{"compound": "Be2Cd2Sn3PbAs8", "space_group": "C2", "method": "PBEsol", "cell volume V [Å³]": 803.9, "number of atoms in the cell": 32}
{"compound": "L12 Ni3Fe", "space_group": "Pm-3m", "method": "PBEsol", "cell volume V [Å³]": 42.43, "number of atoms in the cell": 4, "volume per atom [Å³]": 10.61}
{"compound": "Ac2AsBr2", "space_group": "P-3m1", "method": "vdW-DF3-opt2", "cell volume V [Å³]": 174.1, "number of atoms in the cell": 5}
{"compound": "Ge5Si4C", "space_group": "Imm2", "method": "r2SCAN", "cell volume V (Z = 2) [Å³]": 380.9}